compound; space group; system; functional; PBEsol energy relative to the mixture of competing phases [meV/atom]
yttrium tin telluride (Y5SnTe5); No. 12; compare: mixture; PBEsol against the same mixture relaxed again; -12